Calculated properties

AuY$_{3}$O in Pnma, temperature: 300 by Boltzmann equation in r2SCAN+rVV10 (remark: without scattering by electrons; metallic, and in good metals electrons carry most of the heat; the lattice part leaves out scattering by electrons, so may be too high) -> average lattice thermal conductivity at room temperature (r2SCAN+rVV10) 2.91 W/mK, lattice thermal conductivity along the least conductive direction at room temperature (BTE, r2SCAN) 2.56 W/mK, lattice thermal conductivity anisotropy ratio κ$_{max}$/κ$_{min}$ at room temperature (BTE, r2SCAN) 1.26
CdAg$_{2}$GeTe$_{4}$ in I$\bar{4}$2m, temperature: 300 by Boltzmann equation in r2SCAN+rVV10 (remark: without scattering by electrons) -> average lattice thermal conductivity at room temperature (r2SCAN+rVV10) 0.80 W/mK, lattice thermal conductivity along the least conductive direction at room temperature (BTE, r2SCAN) 0.64 W/mK, lattice thermal conductivity anisotropy ratio κ$_{max}$/κ$_{min}$ at room temperature (BTE, r2SCAN) 1.37